Computed values

Within r2SCAN meta-GGA, LuThS2 (lutetium thorium sulfide) (No. 166) is found to have a M_tot per f.u. of 0.00 Bohr magnetons.
Within r2SCAN+D4, ZrH2P2O6 (No. 164) is found to have a total spin moment per formula unit of 0.00 μB.
Within vdW-DF-cx, HgP2 (mercury phosphide) (No. 194) is found to have a total spin moment of 0.00 μB per formula unit.
Within r2SCAN+rVV10, NaAu2Bi intermetallic (No. 191) is found to have a magnetic moment per formula unit of 0.00 μB.